First-principles data

C$_{15}$H$_{13}$BrO$_3$S in P2$_1$, monoclinic; r2SCAN+rVV10; hull distance 263 meV atom⁻¹; cohesive energy 4.94 eV per atom; calculated density 1.73 g cm⁻³
WIrO$_4$ in I4$_1$md, tetragonal, uniaxial strain ε = +1.6% along [100]; M11-L; mean density of states in a window of roughly ±0.4 eV centred on E$_F$ 0.564 states/eV per atom